[r2SCAN+rVV10] C₁₂H₃₄N₂Nd₂O₂₆P₄ [P1̄]: principal EFG component Vzz at the N site = -3.28 ×10²¹ V/m², ηQ(N) = 0.31, N quadrupolar coupling constant CQ (absolute value) = 1.62 MHz, highest NQR transition frequency for N = 1.34 MHz
[DFT (r2SCAN)] ordered KLi₂As₀.₅P₀.₅ [Pmm2]: principal EFG component Vzz at the As site = 6.94 ×10²¹ V/m², ηQ(As) = 0.62, As quadrupolar coupling constant CQ (absolute value) = 52.2 MHz, highest NQR transition frequency for As = 27.7 MHz, principal EFG component Vzz at the P site = 2.63 ×10²¹ V/m², ηQ(P) = 0.32